Calculated properties

Compound	Symmetry	Case	Theory	Relative energy ΔE_LDA with respect to the trial's reported lower-energy structure [meV/atom]
BaRh2Si2	I4/mmm	compare: structure	LDA against the same structure relaxed again	12